- tetragonal La2Cu4AuGa3 (P-4m2): r2SCAN minimum copper–gallium bond distance d_min 2.42 angstrom, minimum copper–gold bond distance d_min 2.55 angstrom, minimum lanthanum–copper bond distance d_min 3.27 angstrom
- orthorhombic Sr2SiS4 (Pnma): r2SCAN minimum silicon–sulfur bond distance d_min 2.10 angstrom, minimum strontium–sulfur bond distance d_min 2.94 angstrom
- orthorhombic ScCoGe3 (Cmmm): r2SCAN minimum cobalt–germanium bond distance d_min 2.21 angstrom, minimum scandium–germanium bond distance d_min 2.98 angstrom
- MnNiRuGe (F-43m): r2SCAN minimum manganese–nickel bond distance d_min 2.56 angstrom, minimum manganese–ruthenium bond distance d_min 2.56 angstrom, minimum nickel–germanium bond distance d_min 2.56 angstrom
- tetragonal Pd9PtAg2 (P4/mmm): r2SCAN smallest palladium–palladium separation d_min 2.76 angstrom, minimum palladium–platinum bond distance d_min 2.76 angstrom, minimum palladium–silver bond distance d_min 2.78 angstrom
- tetragonal FeCo7 (P4/mmm): r2SCAN smallest cobalt–cobalt separation d_min 2.47 angstrom, minimum iron–cobalt bond distance d_min 2.49 angstrom
- PtBr2 (R-3m): r2SCAN+rVV10 minimum platinum–bromine bond distance d_min 2.45 angstrom
- monoclinic C16H12CoO6 (P2_1/c): r2SCAN+rVV10 minimum hydrogen–carbon bond distance d_min 1.08 angstrom, minimum carbon–oxygen bond distance d_min 1.26 angstrom, smallest carbon–carbon separation d_min 1.39 angstrom, minimum cobalt–oxygen bond distance d_min 2.01 angstrom
- KMgCl3 (P4/mbm): r2SCAN minimum magnesium–chlorine bond distance d_min 2.49 angstrom, minimum potassium–chlorine bond distance d_min 3.20 angstrom
- Sr6NiCu (P-31c): r2SCAN minimum strontium–nickel bond distance d_min 2.98 angstrom, minimum strontium–copper bond distance d_min 3.09 angstrom
- V6MoMn (P4/mmm): r2SCAN minimum vanadium–manganese bond distance d_min 2.57 angstrom, smallest vanadium–vanadium separation d_min 2.57 angstrom, minimum vanadium–molybdenum bond distance d_min 2.60 angstrom
- triclinic C12H12Cl4N2Pd (P-1): r2SCAN+rVV10 minimum nitrogen–hydrogen bond distance d_min 1.03 angstrom, minimum hydrogen–carbon bond distance d_min 1.08 angstrom, smallest carbon–carbon separation d_min 1.35 angstrom, minimum palladium–chlorine bond distance d_min 2.32 angstrom
- La2HfIr4Si3 (P-4m2): r2SCAN minimum iridium–silicon bond distance d_min 2.44 angstrom, minimum hafnium–iridium bond distance d_min 2.62 angstrom, minimum lanthanum–iridium bond distance d_min 3.18 angstrom
- monoclinic Zr6C3N2 (C2/m): r2SCAN minimum zirconium–carbon bond distance d_min 2.22 angstrom, minimum zirconium–nitrogen bond distance d_min 2.31 angstrom
- monoclinic Sc2V4Si3C3 (C2/c): r2SCAN minimum vanadium–carbon bond distance d_min 1.99 angstrom, minimum scandium–carbon bond distance d_min 2.28 angstrom, smallest silicon–silicon separation d_min 2.60 angstrom
- Ti3CuC (Pm-3m): r2SCAN minimum titanium–carbon bond distance d_min 2.06 angstrom, minimum titanium–copper bond distance d_min 2.91 angstrom